Simulation summary

Pd<sub>4</sub>Si (Cmmm) / PET-MAD-S 1.6 (machine-learned potential) / formation energy per atom: -0.46 eV atom⁻¹
Na2HF (R-3m) / DFT (r2SCAN) / formation energy per atom: -1.61 eV atom⁻¹
Sc<sub>2</sub>InS<sub>4</sub> (C2/m) / r2SCANh / formation energy per atom: -1.75 eV atom⁻¹
Rb<sub>2</sub>Li<sub>4</sub>Ac<sub>2</sub>BiSb<sub>3</sub> (Cm) / hybrid DFT (HSE06) / formation energy per atom: -0.91 eV atom⁻¹